formula	symmetry	functional	density ρ [g/cm^3]	mean distance to the closest neighbouring atom [Å]	lattice parameter a [Å]	c-axis length [Å]	⟨d⟩ from the Tb site to its 13 NNs [Å]
NbTbSi	P4/nmm	PBEsol	7.752	2.780	3.944	7.710	3.277